## monoclinic GaTe(20-1) surface (C2/m), outermost layer Te, subsurface Te and Te
r²SCAN+rVV10 results
cleavage energy per unit area: 15.8 meV Å⁻²
direction-averaged surface stress (tensile positive): 0.1 N/m

## GeTe(100) surface (Pnma), outermost layer Ge, subsurface Te
r²SCAN+rVV10 results
cleavage energy per unit area: 28.1 meV Å⁻²
direction-averaged surface stress (tensile positive): 0.1 N/m